Simulation summary

We ran PBEsol on In3PAsSb (Imm2) and found that its density is 5.412 g/cm³, its mean distance to the nearest neighbour is 2.639 Å, its lattice constant a is 4.362 Å, its lattice constant b is 4.363 Å, its lattice constant c is 18.44 Å and its mean distance from the In site to its 4 nearest neighbours is 2.671 Å. We ran PBEsol on NaInO2 (R-3m) and found that its density is 4.642 g/cm³, its mean distance to the nearest neighbour is 2.137 Å, its lattice constant a is 3.303 Å, its lattice constant c is 19.29 Å and its mean distance from the Na site to its 2 nearest neighbours is 2.115 Å. We ran r2SCAN on Co5Mo7N12 (P-31m) and found that its density is 8.13 g/cm³, its cohesive energy is 5.39 eV/atom and its states at Fermi level is 0.107 per eV per atom. When szomolnokite (FeSO4·H2O) is calculated with r2SCAN, the density is 3.09 g/cm³, the energy above competing phases is 4 meV/atom and the cohesive energy is 4.30 eV/atom. In experiments on it, the density is 3 g/cm³ (monoclinic, 298 K).